CsScHfO4 (I-4) by DFT-r2SCAN → magnetic moment 0.00 μB per formula unit
NiAcLaO$_4$ (I4mm, No. 107) by r²SCAN+U+rVV10 → magnetic moment 0.00 μB per formula unit